CeYbSe$_3$ (Cmcm, #63) was studied in r2SCAN+rVV10, where its theoretical energy band gap equals 0.0 eV. Ru$_3$S$_8$ (R-3, #148) was studied in HSE06, where its theoretical energy band gap equals 0.0 eV. Within DD-r2SCANH with spin-orbit coupling, PbHfO$_4$ (Cmmm, #65) is found to have a theoretical energy band gap of 3.1 eV. Li2HfZrIr2Ge2 (P-4m2) was studied in r2SCAN, where its theoretical energy band gap equals 1.7 eV. C$_{11}$H$_{20}$Cl$_3$NO$_3$ (P2$_1$, #4) was studied in HSE06, where its theoretical energy band gap equals 5.8 eV. Sr$_2$NiO$_3$F (I4mm, #107) was studied in HSE06, where its theoretical energy band gap equals 0.0 eV. Within HSEsol, MgHg$_2$Zn$_3$Te$_6$ (P3m1, #156) (-3.6% biaxial strain in the (10-10) plane) is found to have a theoretical energy band gap of 1.0 eV. Within r2SCAN, Y3Ag3Zn8 (Immm) is found to have a theoretical energy band gap of 0.0 eV. Within PBEsol+D3(BJ), Mg2C (Fm-3m) (-1% uniaxial strain along [111]) is found to have a theoretical energy band gap of 0.6 eV. Within r2SCAN, Sc$_2$CrAl$_3$ (P6$_3$/mmc, #194) is found to have a theoretical energy band gap of 0.0 eV. Within DD-RSH-CAM with spin-orbit coupling, Zr3SnO8 (P1) is found to have a theoretical energy band gap of 6.2 eV. Mg$_3$ZnSe$_4$ (R-3m, #166) (at 2.5 GPa) was studied in LAK, where its theoretical energy band gap equals 1.7 eV. Bi3InS6 (R3m) was studied in HSE06, where its theoretical energy band gap equals 1.4 eV. ZrRuCoAl (F-43m, #216) was studied in HSE06 (remark: doubtful), where its theoretical energy band gap equals 0.7 eV. NaHgReO$_4$ (Cmcm, #63) was studied in r2SCAN+rVV10, where its theoretical energy band gap equals 2.9 eV. SiH4 (C2/c) was studied in vdW-DF3-opt1, where its theoretical energy band gap equals 5.5 eV. Within PBEsol+D3, InAl$_2$N$_3$ (P-3m1, #164) (+1% uniaxial strain along [1-100]) is found to have a theoretical energy band gap of 2.3 eV. C$_{16}$H$_{24}$MnN$_6$O$_{10}$S$_4$ (P-1, #2) was studied in HSE06, where its theoretical energy band gap equals 3.5 eV. Fe$_6$Co(0001) (R-3m, #166) (17.0 Å film) was studied in PBEsol, where its theoretical energy band gap equals 0.0 eV. hexagonal WC (P-6m2) (+2.4% uniaxial strain along [1-100], other dimensions held) was studied in HSE06, where its theoretical energy band gap equals 0.0 eV. Experiment gives unstrained WC (P-6m2) a band gap of 0 eV (a metal, no gap). BaAu2SnTe3Se (P1) was studied in HSE06, where its theoretical energy band gap equals 0.4 eV. TbRe$_2$SiC (Cmcm, #63) was studied in r2SCAN (remark: 4f levels left out), where its theoretical energy band gap equals 0.0 eV. Within r2SCAN, Sc$_4$CoAu (C2/c, #15) is found to have a theoretical energy band gap of 0.0 eV. Y3InS6 (Cmc21) was studied in HSE06, where its theoretical energy band gap equals 3.0 eV. Ba$_3$MgTe$_2$S$_3$ (P6$_3$/mcm, #193) was studied in HSE06, where its theoretical energy band gap equals 0.0 eV. RbMnFeCl$_5$ (C2/c, #15) was studied in HSE06, where its theoretical energy band gap equals 3.6 eV. Within HSE06, CaPd$_2$P$_2$ (I4/mmm, #139) is found to have a theoretical energy band gap of 0.0 eV. Experiment gives it a band gap of 0 eV (ThCr2Si2 type, a metal, no gap). Within optB88-vdW, Ti$_2$IrSi$_2$ (Immm, #71) is found to have a theoretical energy band gap of 0.0 eV. Mn2CoPd (P4/mmm) was studied in PBEsol+DMFT, where its theoretical energy band gap equals 0.0 eV. Within HSE06, MoIr$_5$ (Cmmm, #65) is found to have a theoretical energy band gap of 0.0 eV. Pb$_3$HgTe$_4$ (Pm, #6) was studied in PBEsol, where its theoretical energy band gap equals 0.3 eV. Nb2Te2Se (C2/m) was studied in HSE06, where its theoretical energy band gap equals 0.0 eV.